formula, symmetry, theory, result
Rb2USe3, C2/m, r²SCAN+rVV10, E_hull 0.0 meV atom⁻¹; cohesive energy Ec 4.20 eV/atom; ρ_calc 5.41 g cm⁻³; formation energy E_f calculated with spin–orbit coupling (SOC) -1.573 eV/atom
CrB/Si(111) Schottky contact, -, DFT-r2SCAN, interface energy E_int 2.04 J/m2
Fe2Al3, I4/mmm, DFT-r2SCAN, partial DOS of Fe 3d states at EF per eV and Fe atom 0.98; partial DOS of Al 3p states at EF per eV and Al atom 0.17
Cu2SiSe3, Cc, DFT-HSE06, calculated band gap 1.49 eV